Computed values

Y4PtTeSe2 (P2/m) was studied in r2SCAN+rVV10, where its reflectance (λ = 450 nm) equals 24 %, its reflectance (λ = 550 nm) equals 26 %, its reflectance (λ = 633 nm) equals 27 % and its reflectance (λ = 650 nm) equals 28 %.

Li₃Pd₃Al₂ (R3m, #160) was studied in r²SCAN, where its reflectance (λ = 450 nm) equals 60 %, its reflectance (λ = 550 nm) equals 70 %, its reflectance (λ = 633 nm) equals 81 % and its reflectance (λ = 650 nm) equals 82 %.

CuGa₅O₈ (F4̄3m, #216) was studied in r²SCAN, where its reflectance (λ = 450 nm) equals 11 %, its reflectance (λ = 550 nm) equals 10 %, its reflectance (λ = 633 nm) equals 9 % and its reflectance (λ = 650 nm) equals 9 %.

La3Pd2Pt (Cmmm) was studied in r²SCAN, where its reflectance (λ = 450 nm) equals 46 %, its reflectance (λ = 550 nm) equals 54 %, its reflectance (λ = 633 nm) equals 47 % and its reflectance (λ = 650 nm) equals 46 %.